DFT results

* CrGaSe3 (Cmc2_1, No. 36): r²SCAN+rVV10 E_hull 8 meV/atom, energy of cohesion 3.75 eV per atom, volumetric mass density 5.33 g/cm^3
* Sn2Fe3YCa2O12 (P1, No. 1): r²SCAN+U E_hull 0.0 meV/atom, volumetric mass density 5.03 g/cm^3, SOC-corrected formation energy -2.437 eV per atom
* NiPtCl6 (P-31c): r²SCAN+U+rVV10 E_hull 0.0 meV/atom, volumetric mass density 4.37 g/cm^3, SOC-corrected formation energy -0.800 eV per atom
* C12H32O22Yb2 (P-1): r²SCAN+rVV10 E_hull 57 meV/atom, energy of cohesion 4.52 eV per atom, volumetric mass density 2.53 g/cm^3, SOC-corrected formation energy -1.072 eV per atom
* BaSeCl (Immm, No. 71): r²SCAN+rVV10 E_hull 26 meV/atom, energy of cohesion 4.39 eV per atom, volumetric mass density 4.18 g/cm^3
* Y2W2O7(TeO3)2 (P-1): r2SCAN E_hull 0.0 meV/atom, energy of cohesion 5.87 eV per atom, volumetric mass density 6.64 g/cm^3, SOC-corrected formation energy -2.408 eV per atom
* Mg3Tl2Br8 (C2/m, No. 12): r²SCAN+rVV10 E_hull 49 meV/atom, energy of cohesion 3.13 eV per atom, volumetric mass density 4.58 g/cm^3, SOC-corrected formation energy -1.411 eV per atom
* Hg2TlLiS4 (I-42m, No. 121): r²SCAN+rVV10 E_hull 20 meV/atom, energy of cohesion 2.70 eV per atom, volumetric mass density 6.29 g/cm^3, SOC-corrected formation energy -0.480 eV per atom
* TaPo2Cl6 (P-1, No. 2): r²SCAN+rVV10 E_hull 2 meV/atom, energy of cohesion 3.58 eV per atom, volumetric mass density 5.21 g/cm^3, SOC-corrected formation energy -1.249 eV per atom
* BaCu2P2O8 (P-1, No. 2): r²SCAN+U E_hull 8 meV/atom, volumetric mass density 4.15 g/cm^3
* W2PrNaO8 (C2/m, No. 12): r2SCAN (remark: 4f levels left out) E_hull 0.0 meV/atom, volumetric mass density 6.69 g/cm^3, SOC-corrected formation energy -2.689 eV per atom
* CdHgNaF6 (Pc, No. 7): r2SCAN E_hull 54 meV/atom, energy of cohesion 2.92 eV per atom, volumetric mass density 6.14 g/cm^3, SOC-corrected formation energy -2.053 eV per atom
* C10H13N3O (P-1, No. 2): r²SCAN+rVV10 E_hull 176 meV/atom, energy of cohesion 4.75 eV per atom, volumetric mass density 1.38 g/cm^3
* SrNa4Br6 (Cmcm, No. 63): r²SCAN+rVV10 E_hull 10 meV/atom, energy of cohesion 3.36 eV per atom, volumetric mass density 3.64 g/cm^3
* Zn2Ag3F7 (I4/mmm, No. 139): r2SCAN E_hull 37 meV/atom, energy of cohesion 3.32 eV per atom, volumetric mass density 6.15 g/cm^3
* CuTeF6 (P-1, No. 2): r2SCAN E_hull 119 meV/atom, energy of cohesion 3.39 eV per atom, volumetric mass density 4.39 g/cm^3, SOC-corrected formation energy -1.952 eV per atom